Calculated properties

With r²SCAN, we obtain for In3GaTe4 in I-42m a volume of the conventional unit cell of 514.9 Å³ and a number of formula units Z of 2.

With PET-OMat-S (machine-learned potential), we obtain for InAl3BP5 in Cm, No. 8 a volume of the conventional unit cell of 401.2 Å³, a number of atoms in the cell of 20 and a volume per atom of 20.06 Å³.

Calculations on Pb2LaNbO6 in C2/m with SevenNet-l3i5+D3(BJ) (machine-learned potential) yield a volume of the conventional unit cell of 311.0 Å³ and a number of formula units Z of 2.

With GGA-PBEsol, we obtain for La2YNi2 in Cmmm a volume of the conventional unit cell (10 atoms) of 237.5 Å³.

With r²SCAN+rVV10, we obtain for LaRu2GeSi in I4mm, No. 107 a volume of the conventional unit cell (10 atoms) of 181.4 Å³.

With PET-OMAD-S (machine-learned potential), we obtain for IrPt3 in P4/mmm, No. 123 a volume of the conventional unit cell of 59.09 Å³ and a number of formula units Z of 1.

Calculations on CmH2 in Fm-3m, No. 225 with r²SCAN yield a volume of the conventional unit cell of 153.1 Å³ and a number of atoms in the cell of 12.

Calculations on TlGaTe2 in I4/mcm, No. 140 with OFR2 yield a volume of the conventional unit cell (16 atoms) of 483.0 Å³ and a volume per atom of 30.19 Å³.

Calculations on SnGeO4 in P-3m1, No. 164 with DFT-LDA yield a volume of the conventional unit cell (6 atoms) of 71.69 Å³.

Calculations on Sc3ZnGa2 in P4/mmm, No. 123 with r²SCAN yield a volume of the conventional unit cell (6 atoms) of 111.3 Å³.

Calculations on B3AlN3Sb in Pm with PET-MAD-S 1.6 (machine-learned potential) yield a volume of the conventional unit cell of 95.11 Å³ and a number of formula units Z of 1.

With PET-OMAD-S+D3(BJ) (machine-learned potential), we obtain for Ta2Te8ICl in P1 a volume of the conventional unit cell (12 atoms) of 322.9 Å³.

Calculations on Si5C3 in I-42m, No. 121 with GGA-PBEsol yield a volume of the conventional unit cell of 197.8 Å³ and a number of atoms in the cell of 16.

Calculations on GeSi2N4 in Pm, No. 6 with PET-OMAD-S (machine-learned potential) yield a volume of the conventional unit cell (14 atoms) of 155.3 Å³ and a volume per atom of 11.10 Å³.

With r²SCAN+rVV10, we obtain for ZnBeSe2 in I-42d, No. 122 a volume of the conventional unit cell of 312.8 Å³ and a number of atoms in the cell of 16.

With HSE, we obtain for ZrNi2Si2 in Fmmm, No. 69 a volume of the conventional unit cell (Z = 4) of 270.1 Å³.

Calculations on WN in I41md, No. 109 with r²SCAN yield a volume of the conventional unit cell (8 atoms) of 81.35 Å³ and a volume per atom of 10.17 Å³.

With r²SCAN, we obtain for AgBi16Zr15O56 in P1 a volume of the conventional unit cell (Z = 1) of 1309 Å³.

Calculations on La2CoAlO6 in R-3, No. 148 with r²SCAN yield a volume of the conventional unit cell (hexagonal axes, 30 atoms) of 327.3 Å³.

With SevenNet-0 (machine-learned potential), we obtain for Sc2InAl3Mg3O12 in Cm a volume of the conventional unit cell (42 atoms) of 472.4 Å³.

With PET-OMat-S (machine-learned potential), we obtain for IrPt3GeSi3 in Pm, No. 6 a volume of the conventional unit cell of 123.4 Å³, a number of atoms in the cell of 8 and a volume per atom of 15.43 Å³.

Calculations on SrMgF4 in P21, No. 4 with vdW-DF3-opt2 yield a volume of the conventional unit cell (72 atoms) of 956.9 Å³.

Calculations on Y2InCu3O6 in C2/m, No. 12 with PET-MAD-S 1.6+D3(BJ) (machine-learned potential) yield a volume of the conventional unit cell (Z = 2) of 350.4 Å³ and a volume per atom of 14.60 Å³.

Calculations on Ga3NSb2 in I-4m2, No. 119 with MACE-MPA-0 (machine-learned potential) (remark: doubtful: it relaxed to a cell whose proportions differ from the given one's by over 8%) yield a volume of the conventional unit cell (Z = 2) of 265.9 Å³ and a volume per atom of 22.16 Å³.